| compound | space group | case | theory | work function [eV] |
|---|---|---|---|---|
| hexagonal RhPb | P6/mmm | (10-10) surface plane | r2SCAN+rVV10 | 4.04 |
| trigonal MoAl5 | P321 | (10-11) surface plane, terminated by 3 Al (out of 7 Al), with half a layer of Al, Al (out of Mo2Al3), 2 Al (out of 6 Al), half a layer of Al, Al (out of MoAl), MoAl (out of MoAl2), MoAl, 2 Al (out of 5 Al), Al, Al (out of MoAl), MoAl (out of MoAl2), MoAl, half a layer of Al, 5 Al (out of 6 Al), Al, Mo2Al2 (out of Mo2Al3), half a layer of Al, 6 Al (out of 7 Al) and 2 Al beneath | r²SCAN | 4.21 |
| cubic ScHfAu2 | Fm-3m | (111) surface plane | r²SCAN | 3.08 |
| orthorhombic Y3Ga5 | Pnma | (110) surface plane, terminated by half a layer of Ga, with Y, Y, YGa, Ga, Ga, 2 Ga, Ga, Ga, YGa, Y, Y, 2 Ga and Y beneath | r²SCAN | 3.66 |